Ru₂Pt (P6̄2m), lattice parameters set to Ru₂Ni values by DFT (PBEsol) (remark: doubtful) -> in-plane Drude plasma frequency 6.148 eV